Calculations on SrScAgTe3 [P21/m] with MACE-MPA-0+D3(BJ) (machine-learned potential) (remark: doubtful: it relaxed to a cell whose proportions differ from the given one's by over 8%) yield a cell volume V (12 atoms) of 337.3 Å³ and a volume per atom of 28.11 Å³. With DFT-PBE, we obtain for L12 AuAg3 [Pm-3m] a conventional cell volume of 71.43 Å³ and a number of formula units Z of 1. With DFT-r2SCAN, we obtain for fergusonite LaNbO4 [C2/c] a unit cell volume (Z = 4) of 335.8 Å³. Calculations on Mn2Fe3Pt2Co [Pmm2] with HISS (remark: doubtful: the cell isn't fully relaxed) yield a cell volume V (Z = 1) of 115.5 Å³. Calculations on TaWAl [P-6m2] with PET-OMat-S (machine-learned potential) yield a cell volume (Z = 1) of 51.00 Å³. With DFT-PBEsol, we obtain for LuPd2Ge2 [I4/mmm] a volume of the unit cell (10 atoms) of 174.3 Å³. With vdW-DF-C09, we obtain for GaAlO3 [Cm] a conventional cell volume of 202.0 Å³, a number of formula units Z of 4 and a volume per atom of 10.10 Å³. Calculations on Y4SnTe3 [Cmmm] with r2SCAN+rVV10 yield a unit cell volume (Z = 2) of 471.0 Å³.